* InBi2Ga3N6 (P31m): PET-OMat-S (machine-learned potential) volume of the unit cell 184.1 Å³, number of formula units Z 1, volume per atom 15.34 Å³
* cubic AgTaO3: BLYP volume of the conventional unit cell (5 atoms) 65.34 Å³
* LaPtO3 (C2/m): r²SCAN volume of the unit cell (Z = 4) 272.2 Å³
* MnZr6I12 (R-3): r2SCAN+U+rVV10 unit cell volume (hexagonal axes, 57 atoms) 1918 Å³, volume per atom 33.65 Å³
* BeMoO4 (I-4): r²SCAN unit-cell volume (Z = 2) 229.7 Å³
* tetragonal BaTiO3 (P4mm): GGA-PBE volume of the conventional unit cell (5 atoms) 67.19 Å³
* Fe5Rh7 (P4/mmm): r²SCAN unit cell volume (12 atoms) 163.2 Å³, volume per atom 13.60 Å³
* FeMoO4 (P-1): r2SCAN+U cell volume 134.5 Å³, number of atoms in the cell 12, volume per atom 11.21 Å³
* rock-salt BaO (Fm-3m): PBE0 unit cell volume (8 atoms) 169.2 Å³
* Cd2HgS2Se (Imm2): r²SCAN cell volume V 320.6 Å³, number of formula units Z 2
* LuSbBr6 (C2): HSE06+D3 unit cell volume 567.9 Å³, number of formula units Z 2
* AuGaS2 (Cc): GGA-PBEsol unit cell volume (16 atoms) 334.6 Å³, volume per atom 20.91 Å³
* Pt3Sn (Fm-3m): LDA volume of the conventional unit cell 257.5 Å³, number of atoms in the cell 16
* KCl2 (C2/m): r²SCAN unit cell volume (12 atoms) 384.0 Å³, volume per atom 32.00 Å³
* hexagonal diamond Si: PET-OMat-S (machine-learned potential) cell volume (4 atoms) 81.67 Å³, volume per atom 20.42 Å³
* LaGa3Te6 (I4/mcm): r2SCAN+rVV10 volume of the unit cell (40 atoms) 1303 Å³
* Ba3Mn4Ge16 (I4/mmm): GGA-PBE cell volume (Z = 2) 970.6 Å³
* NiCo2S4 (C2/m): GGA-PBE unit cell volume (14 atoms) 198.1 Å³, volume per atom 14.15 Å³
* BaPt3 (R-3m): BEEF-vdW unit cell volume (hexagonal axes) 304.5 Å³, number of atoms in the cell 12, volume per atom 25.38 Å³
* HfZrN2 (R-3m): r²SCAN unit cell volume (hexagonal axes) 142.0 Å³, number of formula units Z 3, volume per atom 11.83 Å³
* BaGa12O19 (P63/mmc): r²SCAN volume of the unit cell (64 atoms) 670.7 Å³, volume per atom 10.48 Å³
* Ba2Sb2O5 (P21/c): HSE unit cell volume 328.2 Å³, number of formula units Z 2, volume per atom 18.23 Å³
* L10 CoPd: AM05 unit cell volume 25.24 Å³, number of formula units Z 1
* PtPd3Ge2Si2 (P4mm): GGA-PBEsol cell volume V 118.3 Å³, number of atoms in the cell 8, volume per atom 14.79 Å³
* Nb3C2 (P4/mbm): r2SCAN-L volume of the unit cell 121.9 Å³, number of formula units Z 2
* ScCoSn4 (I4/mcm): r²SCAN cell volume V 522.2 Å³, number of formula units Z 4
* Ho2O2(CN2) (P-3m1): rev-vdW-DF2 unit cell volume 95.76 Å³, number of formula units Z 1, volume per atom 13.68 Å³
* rutile RuO2: PET-OMAD-S (machine-learned potential) unit cell volume (Z = 2) 61.75 Å³
* La2CrO6 (C2/c): r2SCAN+U cell volume (Z = 4) 513.0 Å³
* Al2BiAs (P-4m2): SCAN unit-cell volume 108.1 Å³, number of formula units Z 1
* Ge7Si3C4 (R3m): r²SCAN conventional cell volume (hexagonal axes) 658.5 Å³, number of formula units Z 3, volume per atom 15.68 Å³
* Re6Al3As (P4/nmm): r²SCAN unit-cell volume 297.2 Å³, number of atoms in the cell 20